DFT results

tetragonal AlTaO4 (aluminum tantalum oxide) in I41md, #109, tantalum self-interstitial by DD-RSH-CAM → (+5/+4) charge transition level above the VBM 3.99 eV, (+5/+4) charge transition level below the CBM 1.57 eV, (+2/+1) charge transition level above the VBM 4.39 eV, (+2/+1) charge transition level below the CBM 1.17 eV, (+1/0) charge transition level above the VBM 4.74 eV, (+1/0) charge transition level below the CBM 0.82 eV
half-Heusler HfNiSn, interstitial hydrogen atom by r2SCAN with HSE06 band edges → (+1/0) charge transition level above the VBM 0.45 eV, (+1/0) charge transition level below the CBM 0.01 eV
orthorhombic Ag2CdSnSe2S2 in Fmm2, #42, vacant tin site by hybrid DFT (HSE06) → (+2/+1) charge transition level above the VBM 0.44 eV, (+2/+1) charge transition level below the CBM 0.47 eV, (+1/0) charge transition level above the VBM 0.76 eV, (+1/0) charge transition level below the CBM 0.15 eV
triclinic Rb2Li2SiO4 in P-1, #2, vacant lithium site, site multiplicity 2, Wyckoff letter i, coordinates 0.43, 0.19, 0.44 by hybrid DFT (HSE06) (remark: further charges may be stable) → (0/-1) charge transition level above the VBM 0.86 eV, (0/-1) charge transition level below the CBM 4.86 eV
orthorhombic PtGeSe in Pca21, #29, bromine replacing selenium by r2SCAN with HSE06 band edges (remark: further charges may be stable) → (+1/0) charge transition level above the VBM 0.85 eV, (+1/0) charge transition level below the CBM 0.01 eV
monoclinic BiSb3Te6 in Cm, #8, fluorine replacing tellurium, Wyckoff position 2a (0.41, 0, 0.8) by r2SCAN+rVV10 with HSE06 band edges (remark: further charges may be stable) → (+1/-3) charge transition level above the VBM 0.38 eV, (+1/-3) charge transition level below the CBM 0.14 eV
NASICON-type NaSn2(PO4)3 in R-3c, #167, vacant oxygen site, Wyck. 36f, x/a = 0.02, y/b = 0.19, z/c = 0.91 by r2SCAN with HSE06 band edges (remark: further charges may be stable) → (+2/0) charge transition level above the VBM 2.34 eV, (+2/0) charge transition level below the CBM 3.02 eV
tetragonal ordered Mg0.4Cd0.6Se in I-4m2, #119, selenium self-interstitial by r2SCAN+rVV10 with HSE06 band edges → (+2/+1) charge transition level above the VBM 0.08 eV, (+2/+1) charge transition level below the CBM 2.17 eV, (+1/0) charge transition level above the VBM 0.46 eV, (+1/0) charge transition level below the CBM 1.79 eV
cuprite Cu2O, vacant copper site next to chlorine replacing oxygen by DFT (r2SCAN) → (0/-1) charge transition level above the VBM 0.79 eV
cubic Sc3Ga5O12 (scandium gallium oxide) in Ia-3d, #230, zirconium replacing scandium by r2SCAN with HSE06 band edges (remark: further charges may be stable) → (+1/0) charge transition level above the VBM 4.64 eV, (+1/0) charge transition level below the CBM 0.80 eV
4H-SiC, vanadium replacing silicon next to boron replacing carbon by hybrid DFT (HSE06) → (0/-1) charge transition level above the VBM 2.06 eV, (0/-1) charge transition level below the CBM 1.08 eV, (-1/-2) charge transition level above the VBM 2.88 eV, (-1/-2) charge transition level below the CBM 0.26 eV
monoclinic BaS2 (barium sulfide) in C2/c, #15, fluorine replacing sulfur by r2SCAN+rVV10 with HSE06 band edges (remark: further charges may be stable) → (+1/-1) charge transition level above the VBM 0.93 eV, (+1/-1) charge transition level below the CBM 1.77 eV
ferroelectric orthorhombic HfO2, tungsten replacing hafnium by r2SCAN with HSE06 band edges (remark: further charges may be stable) → (-3/-4) charge transition level above the VBM 5.24 eV, (-3/-4) charge transition level below the CBM 0.85 eV
monoclinic Hg2Ge2AsP3 in C2, #5, lithium replacing mercury by hybrid DFT (HSE06) → (0/-1) charge transition level above the VBM 0.00 eV, (0/-1) charge transition level below the CBM 0.49 eV
monoclinic Nd(IO3)3 in P21/c, #14, calcium replacing neodymium by r2SCAN with HSE06 band edges (remark: 4f levels left out) → (+1/-1) charge transition level above the VBM 1.06 eV, (+1/-1) charge transition level below the CBM 3.85 eV
monoclinic YAl7N8 (yttrium aluminum nitride) in Cm, #8, aluminum-on-nitrogen antisite, Wyckoff position 2a (0.7, 0, 0.01) by r2SCAN with HSE06 band edges → (+1/0) charge transition level above the VBM 2.67 eV, (+1/0) charge transition level below the CBM 1.86 eV, (0/-1) charge transition level above the VBM 3.14 eV, (0/-1) charge transition level below the CBM 1.39 eV, (-1/-2) charge transition level above the VBM 3.65 eV, (-1/-2) charge transition level below the CBM 0.88 eV